Calculated properties

According to HSE06, Ba2Ca(BO3)2 (C2/m) has a calculated Eg^dir of 5.89 eV.
At the r2SCAN+U level, FrMnP4O12 (P21) shows a calculated Eg^dir of 1.93 eV and a bandgap calculated with spin–orbit coupling (SOC) of 1.89 eV.